compound	space group	functional	result
InFe	P6/mmm, no. 191	SevenNet-0 (machine-learned potential)	conventional cell volume (Z = 3) 114.1 Å³; volume per atom 19.02 Å³
Zn5Au4Ta	P4/mmm, no. 123	r²SCAN	conventional cell volume (Z = 1) 156.5 Å³; volume per atom 15.65 Å³
YSeCl	F-43m, no. 216	SevenNet-0+D3(BJ) (machine-learned potential)	conventional cell volume (12 atoms) 297.1 Å³
L12 ZrRh3	Pm-3m	OFR2	conventional cell volume (Z = 1) 60.04 Å³
Ti6PbBi	Pm-3	GGA-PBEsol	conventional cell volume (8 atoms) 143.2 Å³; volume per atom 17.90 Å³
SnZrGe2O8	C222, no. 21	MACE-MPA-0 (machine-learned potential)	conventional cell volume (Z = 2) 307.6 Å³
Y4As2Se3	C2/m, no. 12	r²SCAN+rVV10	conventional cell volume 1935 Å³; number of formula units Z 8; volume per atom 26.88 Å³
Ti2TaSe6	C2/m, no. 12	rVV10	conventional cell volume (Z = 2) 418.1 Å³
InFe6Si	P-6m2, no. 187	GGA-PBEsol	conventional cell volume 96.40 Å³; number of atoms in the cell 8; volume per atom 12.05 Å³
SnPbCs2Te4	P-1, no. 2	r²SCAN+rVV10	conventional cell volume 707.2 Å³; number of atoms in the cell 16
Ga2B4AsSb5	Pmm2, no. 25	GGA-PBEsol	conventional cell volume 242.9 Å³; number of atoms in the cell 12
TiAgAl2	P4/mmm	r²SCAN	conventional cell volume (4 atoms) 63.77 Å³
Ga2MgS4	C2/c, no. 15	r²SCAN	conventional cell volume 1769 Å³; number of atoms in the cell 84; volume per atom 21.06 Å³
Pt	Im-3m, no. 229	LDA	conventional cell volume 30.04 Å³; number of atoms in the cell 2; volume per atom 15.02 Å³
Zn2SnPbTe4	I-4, no. 82	BEEF-vdW	conventional cell volume 615.9 Å³; number of atoms in the cell 16; volume per atom 38.49 Å³
InI	Fm-3m, no. 225	r²SCAN	conventional cell volume 339.4 Å³; number of formula units Z 4